Calculated properties

monoclinic TiSiC2 [Cm, #8] by PET-OMAD-S (machine-learned potential) -> conventional cell volume (56 atoms) 651.0 Å³